According to DFT (PBEsol), Zn₂Pb₂CdSe₅ (space group R3m) (using the CdHg₂Zn₂Se₅ cell parameters) has a lowest zone-centre optic mode frequency (negative when imaginary) of -39.05 cm-1. At the hybrid DFT (HSE06) level, ceria (ceric oxide) (+1.5% equibiaxial strain in (111)) shows a lowest zone-centre optic mode frequency (negative when imaginary) of 255.3 cm-1. At the DFT (PBEsol) level, Al₃Ga₂CuY₃ (space group P6̄2m) shows a lowest zone-centre optic mode frequency (negative when imaginary) of 117.1 cm-1, a basal-plane ρe-ph at 300 K of 40.69 μΩ-cm, a ρph(300 K) along c of 55.74 μΩ-cm, an EPC constant λ of 0.440 and a 300 K electron mean free path of 4.743 nm. According to DFT (r2SCAN), LuRhPtAu (space group Pmmm) has a lowest zone-centre optic mode frequency (negative when imaginary) of 94.64 cm-1. At the DFT (PBEsol) level, SnCd₂Rb₂Te₄ (space group C2/m) (using the Cs₂Cd₂SnTe₄ cell parameters) shows a lowest zone-centre optic mode frequency (negative when imaginary) of 32.02 cm-1, a one-third of the trace of the high-frequency dielectric tensor of 8.050 and a directionally averaged long-wavelength refractive index of 2.837. According to rigid-ion Morse (force field), Ca2SiO4 (space group Fddd) has a lowest zone-centre optic mode frequency (negative when imaginary) of 94.16 cm-1. At the HSE12s level, wolframite-type scandium orthotantalate (space group P2/c) (+0.75% equibiaxial strain in (010)) shows a lowest zone-centre optic mode frequency (negative when imaginary) of 121.8 cm-1. At the DFT (r2SCAN) level, Ba₃P₂O₈ (space group R3̄m) (shear strain of +4.5% between the [11̄00] and [112̄0] directions) shows a lowest zone-centre optic mode frequency (negative when imaginary) of 62.25 cm-1, a one-third of the trace of the high-frequency dielectric tensor of 3.110 and a directionally averaged long-wavelength refractive index of 1.764. In the lab, unstrained Ba3P2O8 (R-3m) shows a refractive index of 1.514 (at 589 nm, least principal value). According to PET-OMAD-S (machine-learned potential), NiCu4 (space group I4/m) has a lowest zone-centre optic mode frequency (negative when imaginary) of 164.2 cm-1. At the DFT (r2SCAN) level, WTa₅ (space group C2/m) shows a lowest zone-centre optic mode frequency (negative when imaginary) of 104.6 cm-1. At the DFT (r2SCAN) level, PdNb₂ (space group P4/nmm) shows a lowest zone-centre optic mode frequency (negative when imaginary) of 69.57 cm-1. At the DFT (PBEsol) level, ZnHg₂Cd₂S₅ (space group R3m) (-0.75% equibiaxial strain in (0001)) shows a lowest zone-centre optic mode frequency (negative when imaginary) of 21.12 cm-1. According to PET-OMAD-S (machine-learned potential), Zn₃CdSe₄ (space group R3m) has a lowest zone-centre optic mode frequency (negative when imaginary) of 33.78 cm-1. At the BEEF-vdW level, Bi₂In₂Se₅ (space group P3̄m1) shows a lowest zone-centre optic mode frequency (negative when imaginary) of -55.86 cm-1. At the PET-MAD-S 1.6+D3(BJ) (machine-learned potential) level, Lu₂LaF₃At₆ (space group Cm) shows a lowest zone-centre optic mode frequency (negative when imaginary) of 48.50 cm-1. At the DFT (r2SCAN) level, GaHf₂C (space group P6₃/mmc) shows a lowest zone-centre optic mode frequency (negative when imaginary) of 53.62 cm-1. At the PET-OMat-S (machine-learned potential) level, CrTaC (space group P3m1) shows a lowest zone-centre optic mode frequency (negative when imaginary) of 169.6 cm-1. According to DFT (r2SCAN), CdTlNaS₂ (space group C2/m) has a lowest zone-centre optic mode frequency (negative when imaginary) of 31.61 cm-1, a one-third of the trace of the high-frequency dielectric tensor of 5.651 and a directionally averaged long-wavelength refractive index of 2.377. At the rVV10 level, TiSnS₂Se₂ (space group P3m1) (under 2 GPa) shows a lowest zone-centre optic mode frequency (negative when imaginary) of 19.38 cm-1. At the DFT (PBEsol) level, Pb₅CdSe₆ (space group C2/m) shows a lowest zone-centre optic mode frequency (negative when imaginary) of 38.46 cm-1. According to PET-OMat-S (machine-learned potential), KTe (dipotassium ditelluride) (space group P6₃/mmc) has a lowest zone-centre optic mode frequency (negative when imaginary) of 28.94 cm-1. At the MACE-MPA-0 (machine-learned potential) level, LaIr2Al3 (space group P6/mmm) shows a lowest zone-centre optic mode frequency (negative when imaginary) of 63.18 cm-1. According to DFT (r2SCAN), PtGe2 (space group Pnnm) (-1% biaxial strain in the (001) plane) has a lowest zone-centre optic mode frequency (negative when imaginary) of 80.59 cm-1. At the DFT (r2SCAN) level, InScK₂I₄Br₂ (space group P1̄) shows a lowest zone-centre optic mode frequency (negative when imaginary) of 30.71 cm-1, a one-third of the trace of the high-frequency dielectric tensor of 4.004 and a directionally averaged long-wavelength refractive index of 2.001. At the SevenNet-0 (machine-learned potential) level, SrRhSi (space group P4/nmm) (remark: doubtful: it relaxed to a cell whose proportions differ from the given one's by over 8%) shows a lowest zone-centre optic mode frequency (negative when imaginary) of 80.37 cm-1. At the DFT (PBEsol) level, yavapaiite-type BaGeP₂O₈ (space group C2/m) shows a lowest zone-centre optic mode frequency (negative when imaginary) of 70.66 cm-1, a mean phonon thermal conductivity κph at a temperature of 300 K of 2.688 W m-1 K-1 and an average κL at 300 K (isotopically pure) of 2.701 W m-1 K-1. According to r2SCAN+D3(BJ)-ATM, ScYLa₂O₆ (space group P6̄m2) has a lowest zone-centre optic mode frequency (negative when imaginary) of 87.58 cm-1, a one-third of the trace of the high-frequency dielectric tensor of 3.539, a directionally averaged long-wavelength refractive index of 1.881 and a birefringence (ne − no) of 0.239. According to PET-MAD-S 1.6 (machine-learned potential), Nb₂Ta₂C₃ (space group R3m) has a lowest zone-centre optic mode frequency (negative when imaginary) of 77.81 cm-1. According to SevenNet-0 (machine-learned potential), Zr4B2SbS (space group P-6m2) has a lowest zone-centre optic mode frequency (negative when imaginary) of 57.47 cm-1. At the PET-OMAD-S (machine-learned potential) level, Sn₂AsI (space group R3̄m) shows a lowest zone-centre optic mode frequency (negative when imaginary) of 45.62 cm-1. According to r2SCAN+D3(BJ), MoW₃S₃Se₅ (space group P3m1) (+2% equibiaxial strain in (0001)) has a lowest zone-centre optic mode frequency (negative when imaginary) of 16.17 cm-1. At the PET-MAD-S 1.6 (machine-learned potential) level, Pd₂Co₂Sr₃BaN₂ (space group Fmmm) (+1% equibiaxial strain in (010)) shows a lowest zone-centre optic mode frequency (negative when imaginary) of -43.91 cm-1.